Simulation summary

1. NiSc$_{2}$P (Amm2): r2SCAN unscreened plasma energy of free electrons 2.99 eV, least unscreened plasma energy over polarisations 2.06 eV, lowest plasmon 16.40 eV, sunlight absorbed by an opaque piece 50 %, daylight through a 10 nm film 25 %, width of hyperbolic range 0.06 eV
2. Al$_{5}$AgPtCa (Imm2): r2SCAN unscreened plasma energy of free electrons 5.25 eV, least unscreened plasma energy over polarisations 5.02 eV, lowest plasmon 14.71 eV, sunlight absorbed by an opaque piece 38 %, daylight through a 10 nm film 17 %, width of hyperbolic range 0.00 eV
3. NiCo (P$\bar{3}$m1): r2SCAN unscreened plasma energy of free electrons 6.85 eV, least unscreened plasma energy over polarisations 6.16 eV, lowest plasmon 10.07 eV, plasmonic quality −ε1/ε2 at 633 nm 0.44, sunlight absorbed by an opaque piece 30 %, daylight through a 10 nm film 15 %
4. Pt$_{3}$La$_{2}$Si (Pmm2): r2SCAN unscreened plasma energy of free electrons 3.56 eV, least unscreened plasma energy over polarisations 3.20 eV, lowest plasmon 11.56 eV, plasmonic quality −ε1/ε2 at 633 nm 0.19, sunlight absorbed by an opaque piece 44 %, daylight through a 10 nm film 34 %
5. AlAgCa$_{2}$ (P4/mmm): r2SCAN unscreened plasma energy of free electrons 5.72 eV, least unscreened plasma energy over polarisations 5.51 eV, lowest plasmon 10.65 eV, plasmonic quality −ε1/ε2 at 633 nm 0.22, sunlight absorbed by an opaque piece 35 %, daylight through a 10 nm film 41 %
6. Ga$_{6}$IrRh$_{5}$ (Immm): r2SCAN unscreened plasma energy of free electrons 4.88 eV, lowest plasmon 19.51 eV, sunlight absorbed by an opaque piece 47 %, daylight through a 10 nm film 27 %, width of hyperbolic range 0.00 eV, mean interband ε2 from 800 to 2500 nm 19
7. Cu$_{4}$TeSe$_{2}$S (I$\bar{4}$): r2SCAN unscreened plasma energy of free electrons 4.17 eV, least unscreened plasma energy over polarisations 4.03 eV, lowest plasmon 2.50 eV, width of clear window above plasmon 0.04 eV, plasmonic quality −ε1/ε2 at 633 nm 3.9, sunlight absorbed by an opaque piece 28 %
8. Al$_{2}$Ir$_{2}$NiCrTi$_{2}$ (P$\bar{4}$m2): r2SCAN unscreened plasma energy of free electrons 2.68 eV, least unscreened plasma energy over polarisations 2.62 eV, lowest plasmon 19.51 eV, sunlight absorbed by an opaque piece 50 %, daylight through a 10 nm film 21 %, width of hyperbolic range 0.00 eV
9. Pd$_{2}$CaAs$_{2}$ (I4/mmm): r2SCAN unscreened plasma energy of free electrons 4.95 eV, least unscreened plasma energy over polarisations 4.40 eV, lowest plasmon 13.97 eV, plasmonic quality −ε1/ε2 at 633 nm 0.05, sunlight absorbed by an opaque piece 48 %
10. Zn$_{4}$Ag$_{2}$Mn (Cmmm): r2SCAN unscreened plasma energy of free electrons 7.04 eV, least unscreened plasma energy over polarisations 6.98 eV, lowest plasmon 10.96 eV, plasmonic quality −ε1/ε2 at 633 nm 0.47, sunlight absorbed by an opaque piece 27 %, daylight through a 10 nm film 20 %
11. MgGd (P4/mmm): r2SCAN unscreened plasma energy of free electrons 2.49 eV, least unscreened plasma energy over polarisations 2.44 eV, sunlight absorbed by an opaque piece 49 %, daylight through a 10 nm film 33 %, mean interband ε2 from 800 to 2500 nm 24
12. BaYSn3 (Cmcm): r2SCAN unscreened plasma energy of free electrons 2.65 eV, least unscreened plasma energy over polarisations 1.96 eV, lowest plasmon 11.67 eV, sunlight absorbed by an opaque piece 52 %, daylight through a 10 nm film 30 %, width of hyperbolic range 0.00 eV
13. W$_{2}$YLaC$_{3}$ (Cm): r2SCAN unscreened plasma energy of free electrons 2.92 eV, least unscreened plasma energy over polarisations 2.23 eV, lowest plasmon 16.29 eV, plasmonic quality −ε1/ε2 at 633 nm 0.10, sunlight absorbed by an opaque piece 49 %, daylight through a 10 nm film 38 %
14. Al$_{7}$Pt$_{4}$Ca$_{3}$ (C2/m): r2SCAN unscreened plasma energy of free electrons 3.86 eV, least unscreened plasma energy over polarisations 2.68 eV, lowest plasmon 15.05 eV, plasmonic quality −ε1/ε2 at 633 nm 0.62, sunlight absorbed by an opaque piece 33 %, daylight through a 10 nm film 26 %
15. ZnMg$_{11}$Sr (C2/m): r2SCAN unscreened plasma energy of free electrons 4.54 eV, least unscreened plasma energy over polarisations 4.12 eV, lowest plasmon 10.59 eV, plasmonic quality −ε1/ε2 at 633 nm 1.6, sunlight absorbed by an opaque piece 17 %, daylight through a 10 nm film 23 %
16. Zn$_{3}$Ni$_{2}$Ti$_{2}$ (R$\bar{3}$m): r2SCAN unscreened plasma energy of free electrons 2.30 eV, least unscreened plasma energy over polarisations 2.17 eV, lowest plasmon 14.18 eV, plasmonic quality −ε1/ε2 at 633 nm 0.20, sunlight absorbed by an opaque piece 44 %, daylight through a 10 nm film 28 %